{"formula": "yttrium scandium nitride (YSc2N)", "sg": "No. 166", "xc": "DFT (r2SCAN)", "interstitial electron count per f.u.": 0.07}
{"formula": "intermetallic Sr12Au6In", "sg": "No. 204", "xc": "DFT (r2SCAN)", "interstitial electron count per f.u.": 0.86}
{"formula": "Sc6CN2", "sg": "No. 12", "xc": "DFT (r2SCAN)", "interstitial electron count per f.u.": 1.92}
{"formula": "titanium rhodium nitride (Ti6Rh2N)", "sg": "No. 14", "xc": "DFT (r2SCAN)", "interstitial electron count per f.u.": 0.11}
{"formula": "intermetallic Sc12Co6Al", "sg": "No. 204", "xc": "DFT (r2SCAN)", "interstitial electron count per f.u.": 1.08}
{"formula": "intermetallic Ti8FeNi3", "sg": "No. 123", "xc": "DFT (r2SCAN)", "interstitial electron count per f.u.": 0.42}
{"formula": "La5Y6Sc", "sg": "C2/m", "xc": "DFT (r2SCAN)", "interstitial electron count per f.u.": 0.02}
{"formula": "γ-ZrH", "sg": "No. 131", "xc": "DFT (r2SCAN)", "interstitial electron count per f.u.": 0.02}
{"formula": "CaAlC", "sg": "R-3m", "xc": "r2SCAN+rVV10", "interstitial electron count per f.u.": 0.44}
{"formula": "rubidium bromide (Rb6Br5)", "sg": "No. 12", "xc": "r2SCAN+rVV10", "interstitial electron count per f.u.": 0.47}
{"formula": "Sc6CoNi2", "sg": "Immm", "xc": "DFT (r2SCAN)", "interstitial electron count per f.u.": 0.52}
{"formula": "intermetallic Y2Sc5", "sg": "No. 12", "xc": "DFT (r2SCAN)", "interstitial electron count per f.u.": 0.10}
{"formula": "intermetallic Ca5Mg4", "sg": "No. 139", "xc": "DFT (r2SCAN)", "interstitial electron count per f.u.": 0.96}
{"formula": "intermetallic Ba6PtAgIn", "sg": "No. 149", "xc": "DFT (r2SCAN)", "interstitial electron count per f.u.": 0.04}
{"formula": "intermetallic AuBe5", "sg": "No. 216", "xc": "DFT (r2SCAN)", "interstitial electron count per f.u.": 3.89}